First-principles data

Compound & Symmetry & Theory & Harmonic average of the effective mass of holes over crystal directions [m0] \\
\hline
B$_3$PAsSb & Imm2, No. 44 & PBEsol+D3 & 0.237 \\
Na3ClI2 & P-3m1 & PBE+D3 & 0.818 \\
PbSb2O6-type calcium metaantimonate & P-31m, No. 162 & DFT (PBEsol) & 3.255 \\